{"formula": "YCuSc₄S₈", "sg": "No. 160", "xc": "r2SCAN meta-GGA", "frequency of the most intense Raman mode [1/cm]": 350, "percentage of the total Raman spectral area in the strongest line": 25, "differential Raman cross section per unit volume of the strongest line [×10⁻⁹ per cm per sr]": 2100, "combined scattering efficiency of all Raman-active modes [×10⁻⁹ per cm per sr]": 8700, "average electronic contribution to the dielectric constant": 7.07}